DFT results

[r2SCAN+U] BaNi2Sn2O7 in I4/mmm, evaluated at temperature T = 600 K: frequency at 50% cumulative lattice thermal conductivity = 88 cm-1, frequency at 90% cumulative lattice thermal conductivity = 269 cm-1
[r²SCAN] Na2Si2S5 in Cmcm, evaluated at temperature T = 300 K: frequency at 50% cumulative lattice thermal conductivity = 29 cm-1, frequency at 90% cumulative lattice thermal conductivity = 131 cm-1
[r²SCAN] BaAgB9O15 in R3c, evaluated at temperature T = 300 K: frequency at 50% cumulative lattice thermal conductivity = 254 cm-1, frequency at 90% cumulative lattice thermal conductivity = 614 cm-1
[r²SCAN] Sr2Cu3O4Cl2 in I4/mmm, evaluated at temperature T = 300 K: frequency at 50% cumulative lattice thermal conductivity = 63 cm-1, frequency at 90% cumulative lattice thermal conductivity = 283 cm-1
[r²SCAN] orthorhombic zinc silicon nitride, evaluated at temperature T = 600 K: frequency at 50% cumulative lattice thermal conductivity = 70 cm-1, frequency at 90% cumulative lattice thermal conductivity = 128 cm-1
[r²SCAN] Cu6SnWS8 in F-43m, at 600 K: frequency at 50% cumulative lattice thermal conductivity = 34 cm-1, frequency at 90% cumulative lattice thermal conductivity = 60 cm-1
[r²SCAN] CaScGaS4 in Imma, evaluated at temperature T = 600 K: frequency at 50% cumulative lattice thermal conductivity = 57 cm-1, frequency at 90% cumulative lattice thermal conductivity = 149 cm-1
[r²SCAN] Ga2Al2Sb2O9 in Pbam, at 600 K: frequency at 50% cumulative lattice thermal conductivity = 62 cm-1, frequency at 90% cumulative lattice thermal conductivity = 442 cm-1
[r²SCAN] orthorhombic magnesium germanium nitride in Pna2_1, evaluated at temperature T = 600 K: frequency at 50% cumulative lattice thermal conductivity = 92 cm-1, frequency at 90% cumulative lattice thermal conductivity = 235 cm-1
[r²SCAN] coesite (silicon(IV) oxide) in C2/c, evaluated at temperature T = 300 K: frequency at 50% cumulative lattice thermal conductivity = 79 cm-1, frequency at 90% cumulative lattice thermal conductivity = 324 cm-1
[r2SCAN+U] BiMg2FeO6 in R3, at 600 K: frequency at 50% cumulative lattice thermal conductivity = 63 cm-1, frequency at 90% cumulative lattice thermal conductivity = 114 cm-1
[r²SCAN] Ta3Sb(PO4)6 in R3, evaluated at temperature T = 300 K: frequency at 50% cumulative lattice thermal conductivity = 40 cm-1
[r²SCAN] Ca4Al2Si2O11 in C2, evaluated at temperature T = 300 K: frequency at 50% cumulative lattice thermal conductivity = 88 cm-1, frequency at 90% cumulative lattice thermal conductivity = 369 cm-1
[r2SCAN+rVV10] Sc2Te3 in P-31c, at 300 K: frequency at 50% cumulative lattice thermal conductivity = 38 cm-1, frequency at 90% cumulative lattice thermal conductivity = 76 cm-1
[r²SCAN] Ba3MgSi2 in Ibam, evaluated at temperature T = 300 K: frequency at 50% cumulative lattice thermal conductivity = 33 cm-1, frequency at 90% cumulative lattice thermal conductivity = 77 cm-1
[r²SCAN] Bi2PdO4 in P4/ncc, evaluated at temperature T = 300 K: frequency at 50% cumulative lattice thermal conductivity = 35 cm-1, frequency at 90% cumulative lattice thermal conductivity = 116 cm-1